{"compound": "Ta2O3Br3", "space_group": "Amm2, no. 38", "system": "gap: G0W0, wavelength: 589, thickness: 500", "method": "r2SCAN with independent particles and G0W0's gap, at 589 nm", "refractive index at 589 nm (for photon energies below the direct gap)": 1.95, "refractive-index anisotropy Δn at 589 nm (when below the direct energy gap)": 0.185}